γ-MnP4, hole carriers; HSE06+SOC; Seebeck coefficient S at T = 900 K and doping concentration 1e+18 cm⁻³ 750 μV/K; Seebeck coefficient S at T = 900 K and doping concentration 1e+19 cm⁻³ 553 μV/K; Seebeck coefficient S at T = 900 K and doping concentration 1e+20 cm⁻³ 358 μV/K; Seebeck coefficient S at T = 900 K and doping concentration 1e+21 cm⁻³ 188 μV/K
amorphous lanthanum magnesium strontium oxynitride (Mg/(La+Mg+Sr) = 0.12, Sr/(La+Mg+Sr) = 0.08, N/(N+O) = 0.06); r2SCAN+rVV10 (remark: a learned potential made the glass); electronic contribution to the dielectric constant 4.32; ε(0) 25.3
ZrCu2Si2 (I4/mmm); r2SCAN; closest Si–Si contact distance 2.28 Å; closest Cu–Si contact distance 2.34 Å; closest Zr–Si contact distance 2.88 Å
ZrGeSb (#129); PBEsol; compression modulus 110 GPa
Ba2Rh (P-3m1); r2SCAN+rVV10; E_above_hull 54 meV atom⁻¹; E_coh 3.56 eV/atom; density 5.03 g/cc
monoclinic Sr2Ru3O10(100)/orthorhombic SrBi2Ta2O9(110) interface; r2SCAN+rVV10; minimum distance across the interface d_min 2.00 Å; dipole potential step across the interface -1.53 eV
Y2TiSnO7 (Imma), holes; HSE06+SOC; Seebeck coefficient S at T = 600 K and doping concentration 1e+18 cm⁻³ 738 μV/K; Seebeck coefficient S at T = 600 K and doping concentration 1e+19 cm⁻³ 541 μV/K; Seebeck coefficient S at T = 600 K and doping concentration 1e+20 cm⁻³ 351 μV/K; Seebeck coefficient S at T = 600 K and doping concentration 1e+21 cm⁻³ 188 μV/K
(10-2) WGaSr2O6 surface (#14), top layer a half-occupied layer of Ga, then O; r2SCAN+U; outward relaxation of surface Ga atoms relative to the slab center 0.04 Å
VCu2RbS4 (#40), point defect Ba_Rb; r2SCAN with HSE06 band edges (remark: further charges may be stable); charge-state transition level (0/+) referenced to the VBM 1.51 eV; charge-state transition level (0/+) under the CBM 0.63 eV
Au3CuF9 (#20); HSE06; max. abs. magnetic moment per Cu atom (within atomic spheres) 0.83 μB
MgO, nearest-neighbor F_O–F_O pair; PBE0; metastable charge-state transition level (+/2+) referenced to the VBM 6.39 eV; metastable charge-state transition level (0/+) referenced to the VBM 6.35 eV
Al4La17Si9N33 (#216); r2SCAN; atomic volume 14.5 A^3/atom
SnS2 (I-42d); r2SCAN+rVV10; mean atoms-in-molecules (AIM) basin volume for Sn 18.4 Å³; mean atoms-in-molecules (AIM) basin volume for S 31.3 Å³
cubic GaSb(111)A/rhombohedral Bi2Te2Se(0001) interface; r2SCAN+rVV10; W_sep 0.423 J/m^2; minimum distance across the interface d_min 2.95 Å
NASICON-type KZr2As3O12; r2SCAN; r2SCAN-calculated gap in the absence of spin-orbit effects 5.03 eV
V2Sn3S10 (C2/m), sheet, 1 layer; rVV10; cleavage energy 0.39 J/m^2
CaCrO3 (Pnma), (010) surface, ending in O over Cr, from the bulk band edges; r2SCAN+U; surface ionisation energy 5.92 eV
Sn2S5 (C2/m); PET-MAD-S 1.6 (machine-learned potential); compression modulus 15 GPa
Al2Ir2Co2FeTi (#115); r2SCAN; modulus of rigidity 105 GPa; elastic modulus (E) 270 GPa; Poisson coefficient 0.29; density 10.5 g/cc; inverse volume compressibility 211 GPa; universal anisotropy index A^U 0.61
AuTlCl2 (#166); r2SCAN+rVV10; splitting of the top two valence bands 0.27 eV
AlIn4P3Sb2 (#44); HISS; computed smallest valence-to-conduction band gap at the same k-point 1.109 eV; hole effective mass m_h* harmonically averaged over directions 0.190 m₀
MgTi2Pt2 (P4/mbm); PBEsol; compression modulus 158 GPa
Ga3P2As (I-4m2), -3% biaxial strain in the (001) plane; r2SCAN; unit cell dimension a 3.788 Å; c 16.97 Å; density 4.720 g/cc; mean nearest-neighbour (NN) spacing 2.354 Å; shortest As–neighbor distance in the first coordination shell 2.403 Å; maximum first-shell bond length around arsenic 2.403 Å
YGe3 (#63); r2SCAN; maximum first-shell bond length around yttrium 3.263 Å
ZrP2S6 (#84), point defect V_S, on the 4j site with fractional coordinates 0.18, 0.84, 0; DD-RSH-CAM (remark: From another starting structure this defect rearranged the whole cell, so a lower form exists, its energies are upper limits, and its levels may be wrong); charge-state transition level (+/2+) referenced to the VBM 0.21 eV; charge-state transition level (+/2+) under the CBM 2.83 eV; charge-state transition level (0/+) referenced to the VBM 0.69 eV; charge-state transition level (0/+) under the CBM 2.35 eV
(110) Nb2Ca2O7 surface (#36), top layer CaO, then O, from the bulk band edges; HSE06; surface ionisation energy 7.07 eV
Al7Ag (#69); r2SCAN; ρ × λ (worst axis) 7.95 ×10⁻¹⁶ Ω m²
InMn2AgS4 (#121), for T = 300 K; r2SCAN; κ_L ∥ a (within one 100 nm grain) 1.6 W/m-K; κ_L ∥ b (within one 100 nm grain) 1.6 W/m-K; c-axis κ_ph within one 100 nm crystallite 1.4 W/m-K
Mg2SeTe (#160), -2.4% biaxial strain parallel to (0001); PBEsol; strain energy 7.797 meV atom⁻¹; average of the two in-plane principal stresses (tension taken as positive) -1.781 GPa
Ni5AuAl4 (P4/mmm); r2SCAN; computed band gap E_g 0.00 eV
Ga2BaSiS6 (#1); r2SCAN; DOS effective mass m_d* of the conduction band 0.54 m₀; electron effective density of states (Nc) at 300 K 1e+19 cm⁻³; energy separation between the two lowest conduction bands 0.39 eV; effective mass of a hole (m*_h) 2.1 m₀; hole DOS mass m_dh 4.4 m₀; N_v at 300 K 2.3e+20 cm⁻³
Ag5CuMg6 (#65); r2SCAN; closest Mg–Cu contact distance 2.77 Å; closest Mg–Ag contact distance 2.81 Å